CuAl2Se3Cl (space group Cm, monoclinic) / DFT (LDA) / unit cell volume (Z = 2): 318.2 Å³
Mg3Zn2CdO6 (space group Pm, monoclinic) / BLYP / unit cell volume (Z = 1): 159.8 Å³
Ta2MoAl8Ni (space group P3m1, trigonal) / PET-OMat-S (machine-learned potential) / unit cell volume: 181.9 Å³ / number of atoms in the cell: 12
ZrBrCl (space group C2/m, monoclinic) / DFT-r2SCAN / unit cell volume (Z = 4): 304.9 Å³